Bi2 Hg1 Sn2 [P-1, No. 2]; MACE-MPA-0 (machine-learned potential) (remark: doubtful: it relaxed to a cell whose proportions differ from the given one's by over 8%); conventional cell volume (Z = 1) 151.5 Å³
C1 Hf1 N1 Zr1 [Pmm2, No. 25]; DFT (r2SCAN); unit cell volume (Z = 2) 98.34 Å³; volume per atom 12.29 Å³